Computed values

phosphorus oxynitride in C2 was studied in r2SCAN meta-GGA, where its unit-cell volume (Z = 8) equals 303.8 Å³ and its volume per atom equals 12.66 Å³.

TiNb3S8 in P-3m1 was studied in rev-vdW-DF2, where its unit cell volume equals 227.5 Å³, its number of formula units Z equals 1 and its volume per atom equals 18.96 Å³.